Simulation summary

GaRhVLi (F-43m)
functional: r²SCAN
E above hull: 13 meV per atom
cohesive energy: 4.12 eV/atom
density ρ: 7.37 g cm⁻³